[DFT-r2SCAN] SrMoMnP2 (I-4m2): modulus of rigidity (G) = 37.9 GPa, tensile modulus = 97.7 GPa, negative ratio of transverse to axial strain = 0.29, density ρ = 5.18 g/cm³, B = 75.4 GPa, universal elastic anisotropy index = 0.75
[r2SCAN+rVV10] YBe2(BO3)2(OH)·H2O (P1): modulus of rigidity (G) = 48 GPa, tensile modulus = 120 GPa
[DFT-r2SCAN] Hf2WAu (P4/mmm): modulus of rigidity (G) = 56.5 GPa, tensile modulus = 152 GPa, negative ratio of transverse to axial strain = 0.35, density ρ = 16.3 g/cm³, B = 164 GPa, universal elastic anisotropy index = 0.16
[DFT-r2SCAN] BiCuSnS4 (Imma): modulus of rigidity (G) = 27.2 GPa, tensile modulus = 72.0 GPa, negative ratio of transverse to axial strain = 0.32, density ρ = 5.46 g/cm³, B = 67.6 GPa, universal elastic anisotropy index = 0.27
[DFT-r2SCAN] Y8GeSe3S3 (R-3m): modulus of rigidity (G) = 47.6 GPa, tensile modulus = 119 GPa, negative ratio of transverse to axial strain = 0.25, density ρ = 5.13 g/cm³, B = 78.1 GPa, universal elastic anisotropy index = 0.51
[r2SCAN+U] TiV15O24 (P1): modulus of rigidity (G) = 92.4 GPa, tensile modulus = 243 GPa, negative ratio of transverse to axial strain = 0.31, density ρ = 4.88 g/cm³, B = 218 GPa, universal elastic anisotropy index = 0.08
[DFT-r2SCAN] TaNbCrMn (P4mm): modulus of rigidity (G) = 97.1 GPa, tensile modulus = 254 GPa, negative ratio of transverse to axial strain = 0.31, density ρ = 10.9 g/cm³, B = 217 GPa, universal elastic anisotropy index = 0.46
[DFT-r2SCAN] LiCaH (P4/nmm): modulus of rigidity (G) = 13 GPa, tensile modulus = 31 GPa
[DFT-r2SCAN] AgV2O6 (P-1): modulus of rigidity (G) = 45.7 GPa, tensile modulus = 119 GPa, negative ratio of transverse to axial strain = 0.30, density ρ = 4.87 g/cm³, B = 84.4 GPa, universal elastic anisotropy index = 1.4
[r2SCAN+rVV10] La4SnBiTe2 (P2/m): modulus of rigidity (G) = 30.4 GPa, tensile modulus = 76.8 GPa, negative ratio of transverse to axial strain = 0.27, density ρ = 6.74 g/cm³, B = 54.5 GPa, universal elastic anisotropy index = 1.9
[DFT-r2SCAN] LaNi2GeSb (P4/nmm): modulus of rigidity (G) = 45 GPa
[DFT-r2SCAN] Sr3Pt2Cu4 (C2/m): modulus of rigidity (G) = 28.6 GPa, tensile modulus = 74.8 GPa, negative ratio of transverse to axial strain = 0.31, density ρ = 7.55 g/cm³, B = 61.5 GPa, universal elastic anisotropy index = 0.21